Within Boltzmann equation in PET-MAD, on a structure that the potential relaxed and DFT didn't, rhombohedral ZrPtSe4 (space group No. 166) (temperature: 300) is found to have a mean lattice thermal conductivity at 300 K by the Boltzmann equation in a learned potential of 19.97 W/(m K), a lattice thermal conductivity in its best direction at 300 K by the Boltzmann equation in a learned potential of 29.54 W/(m K), a lattice thermal conductivity in its worst direction at 300 K by the Boltzmann equation in a learned potential of 0.84 W/(m K), a ratio of the best direction's lattice thermal conductivity to the worst's at 300 K by the Boltzmann equation in a learned potential of 35.23, a mean lattice thermal conductivity with one isotope of each element at 300 K by the Boltzmann equation in a learned potential of 20.82 W/(m K) and a mean width of the phonons, as a share of their frequency, at 300 K by the Boltzmann equation in a learned potential of 1.0 %.
Within DFT-r2SCAN, rhombohedral VScCa2O6 (space group No. 146) is found to have a volume of 11.6 Å³ per atom.
Within r²SCAN+rVV10, tetragonal Ga2TlNaS4 (space group No. 124) is found to have a formation energy of -0.92 eV per atom.
A sheet of Sb2S2BrI (space group Pmn21) (1 layer) was studied in PET-OMat-S+D3(BJ) (machine-learned potential), where its cleavage energy equals 0.46 J/m².
Within HSEsol, tetragonal Hg6K2S7 (space group No. 113) is found to have a volume of 27.2 Å³ per atom.
monoclinic MnCo2MgO4 (space group No. 3) was studied in r²SCAN+U, where its net magnetic moment equals 0.38 μB per atom.
Ni3Al2Si (space group Cmmm) was studied in DFT-r2SCAN, where its density equals 6.26 g/cm³, its energy above competing phases equals 19 meV/atom, its cohesive energy equals 4.90 eV/atom and its states at Fermi level equals 0.31 per eV per atom.
wurtzite AlP (space group P63mc) was studied in PET-OMAD-S (machine-learned potential), where its bulk modulus equals 82 GPa. As measured, AlP (F-43m) has a bulk modulus of 95 GPa.
trigonal TiSi2C3 (space group No. 156) (-1.5% biaxial strain parallel to (0001)) was studied in PET-OMat-S (machine-learned potential), where its energy relative to the unstrained cell equals 7.287 meV/atom and its mean in-plane stress, positive in tension equals -7.006 GPa.
monoclinic Sn3Hg3Rb4F18 (space group No. 12) was studied in r²SCAN+rVV10, where its density equals 5.77 g/cm³, its energy above competing phases equals 4 meV/atom and its cohesive energy equals 3.79 eV/atom.
Within r²SCAN+rVV10, pyrite iron disulphide (space group No. 205) is found to have a density of 5.10 g/cm³, an energy above competing phases of 7 meV/atom and a cohesive energy of 4.26 eV/atom. When FeS2 (Pa-3) is measured, the density is 5010 kg/m³ (pyrite) and the cohesive energy is 3.92 eV per atom (pyrite).
orthorhombic ScCuSrS3 (space group No. 63) was studied in DFT-r2SCAN (remark: without LO-TO splitting), where its highest zone-center phonon frequency equals 318 cm⁻¹.